r2SCAN+rVV10 with dielectric-dependent hybrid r2SCAN band edges predicts that GaSb(110) (F-43m) deposited on CdSnAs2(110) (I-42d) (remark: not checked against measurements) has a band offset VBM(film) − VBM(substrate) of 0.51 eV and a band offset CBM(film) − CBM(substrate) of 0.89 eV. r2SCAN+rVV10 with HSE06 band edges gives HfZrO4(101) (P-1) [baddeleyite (-101)] deposited on AuBr(001) (P4_2/ncm) a band offset VBM(film) − VBM(substrate) of -1.15 eV and a band offset CBM(film) − CBM(substrate) of 1.72 eV. r2SCAN+rVV10 with HSE06 band edges predicts that Ia-3 Dy2O3(110) on P63/mmc InSe(0001) (remark: 4f levels left out) has a band offset VBM(film) − VBM(substrate) of -0.516 eV and a band offset CBM(film) − CBM(substrate) of 3.85 eV. r2SCAN+rVV10 with HSE06 band edges gives Cu2SiSe3(010) (Cc) deposited on InGaSb2(100) (P-4m2) [zincblende (110)] a band offset VBM(film) − VBM(substrate) of -0.62 eV and a band offset CBM(film) − CBM(substrate) of 0.68 eV. r2SCAN+rVV10 with HSE06 band edges predicts that AgIn5Se8(001) (P-42m) deposited on SrSnO3(010) (Pnma) has a band offset VBM(film) − VBM(substrate) of 0.741 eV and a band offset CBM(film) − CBM(substrate) of -1.65 eV. r2SCAN+rVV10 with HSE06 band edges predicts that CdGeAs2(100) (I-42d) deposited on MgSiAs2(001) (I-42d), lattice match 3 (remark: not checked against measurements) has a band offset VBM(film) − VBM(substrate) of 0.47 eV and a band offset CBM(film) − CBM(substrate) of -0.83 eV. r2SCAN+rVV10 with HSE06 band edges predicts that P-3m1 MgI2(0001) on I41/a BaMoO4(101), fit 2 has a band offset VBM(film) − VBM(substrate) of 0.154 eV and a band offset CBM(film) − CBM(substrate) of -1.23 eV. r2SCAN+rVV10 with dielectric-dependent hybrid r2SCAN band edges predicts that I-42d CuInS2(110) on F-43m AlP(110) has a band offset VBM(film) − VBM(substrate) of 0.58 eV. r2SCAN+rVV10 with HSE06 band edges predicts that P63/mmc LiO(0001) on P-3m1 SrMg2N2(0001) has a band offset VBM(film) − VBM(substrate) of -1.42 eV and a band offset CBM(film) − CBM(substrate) of 0.00 eV. r2SCAN+rVV10 with HSE06 band edges gives AgCl(100) (Fm-3m) deposited on Ge(110) (Fd-3m), lattice match 2 a band offset VBM(film) − VBM(substrate) of -1.48 eV and a band offset CBM(film) − CBM(substrate) of 0.213 eV. r2SCAN+rVV10 with HSE06 band edges gives Rh2S3(001) (Pbcn) deposited on CoAl2O4(110) (Fd-3m) a band offset VBM(film) − VBM(substrate) of 0.92 eV and a band offset CBM(film) − CBM(substrate) of -3.03 eV. r2SCAN+rVV10 with HSE06 band edges predicts that Si(111) (Fd-3m) deposited on BaF2(111) (Fm-3m) has a band offset VBM(film) − VBM(substrate) of 6.31 eV and a band offset CBM(film) − CBM(substrate) of -1.41 eV. r2SCAN+rVV10 with HSE06 band edges predicts that I-42d MgGeP2(110) on I-42d CdSiAs2(110) (remark: not checked against measurements) has a band offset VBM(film) − VBM(substrate) of -0.67 eV and a band offset CBM(film) − CBM(substrate) of -0.04 eV. r2SCAN+rVV10 with HSE06 band edges gives P-4m2 AlInP2(100) [zincblende (110)] on P63/mmc AgAlO2(10-10) a band offset VBM(film) − VBM(substrate) of 1.36 eV and a band offset CBM(film) − CBM(substrate) of 0.67 eV. r2SCAN+rVV10 with HSE06 band edges gives BeTe(110) (F-43m) deposited on Bi2In4S9(001) (P2_1/m) a band offset VBM(film) − VBM(substrate) of 1.29 eV and a band offset CBM(film) − CBM(substrate) of 1.37 eV. r2SCAN+rVV10 with HSE06 band edges predicts that ZrO2(110) (Fm-3m) deposited on Mg2Ge(110) (Fm-3m) has a band offset VBM(film) − VBM(substrate) of -4.21 eV and a band offset CBM(film) − CBM(substrate) of 0.36 eV. r2SCAN+rVV10 with HSE06 band edges predicts that CrN(100) (Fm-3m) deposited on PtGeSe(100) (Pca2_1), lattice match 3 has a band offset VBM(film) − VBM(substrate) of -0.335 eV and a band offset CBM(film) − CBM(substrate) of 0.386 eV.